## double perovskite TmSr2SbO6
DFT-r2SCAN results
heat capacity at 50 K and constant volume: 40 J/(mol K)
heat capacity at 100 K and constant volume: 99 J/(mol K)
heat capacity at 200 K and constant volume: 168 J/(mol K)
heat capacity at 298 K and constant volume: 201 J/(mol K)
heat capacity at 600 K and constant volume: 234 J/(mol K)
heat capacity at 1000 K and constant volume: 244 J/(mol K)

## orthorhombic HfMnSb2O8 (space group Cmmm, No. 65)
r2SCAN+U results
heat capacity at 50 K and constant volume: 29 J/(mol K)
heat capacity at 100 K and constant volume: 88 J/(mol K)
heat capacity at 200 K and constant volume: 175 J/(mol K)
heat capacity at 298 K and constant volume: 224 J/(mol K)
heat capacity at 600 K and constant volume: 276 J/(mol K)
heat capacity at 1000 K and constant volume: 290 J/(mol K)

## orthorhombic MnCr6V5 (space group Cmmm, No. 65)
DFT-r2SCAN results
ΔE_hull: 37 meV atom⁻¹
cohesive energy (E_coh): 3.96 eV per atom
N(EF): 0.69 per eV per atom
band-structure Sommerfeld coefficient γ_band: 19.4 mJ/(mol K²)
ρ: 6.70 g/cm3

## orthorhombic SnPd3Ba3 (space group Cmcm, No. 63)
DFT-r2SCAN results
ΔE_hull: 65 meV atom⁻¹
cohesive energy (E_coh): 3.75 eV per atom
N(EF): 0.60 per eV per atom
band-structure Sommerfeld coefficient γ_band: 9.87 mJ/(mol K²)
ρ: 6.92 g/cm3
ΔEf with SOC: -0.647 eV per atom

## tetragonal SnTa2Ti (space group P4/mmm, No. 123)
DFT-r2SCAN results
ΔE_hull: 70 meV atom⁻¹
cohesive energy (E_coh): 6.11 eV per atom
N(EF): 0.72 per eV per atom
band-structure Sommerfeld coefficient γ_band: 6.80 mJ/(mol K²)
ρ: 12.01 g/cm3
ΔEf with SOC: -0.143 eV per atom

## orthorhombic Al2Zn3Sc3 (space group Cmcm, No. 63)
DFT-r2SCAN results
ΔE_hull: 55 meV atom⁻¹
cohesive energy (E_coh): 3.37 eV per atom
N(EF): 0.64 per eV per atom
band-structure Sommerfeld coefficient γ_band: 12.00 mJ/(mol K²)
ρ: 4.36 g/cm3

## orthorhombic GeSi5 (space group Cmc21, No. 36)
DFT-PBEsol results
minimum optical phonon frequency ω_min at the Γ point (imaginary modes negative): 45.33 cm⁻¹
average linear thermal expansion coefficient at 300 K: 1.724 ppm/K
Gruneisen gamma at 300 K: 0.257
heat capacity Cp at 300 K: 123.84 J/(mol K)
third-law entropy at 298.15 K: 136.98 J/(mol K)

## monoclinic Tl2Cd3Sb3 (space group C2/m, No. 12)
r2SCAN+rVV10 results
vibrational entropy S_vib at T = 50 K: 115.2 J/(mol K)
vibrational entropy S_vib at T = 100 K: 222.4 J/(mol K)
vibrational entropy S_vib at T = 200 K: 350.4 J/(mol K)
vibrational entropy S_vib at T = 298 K: 428.0 J/(mol K)
vibrational entropy S_vib at T = 600 K: 566.4 J/(mol K)
vibrational entropy S_vib at T = 1000 K: 668.0 J/(mol K)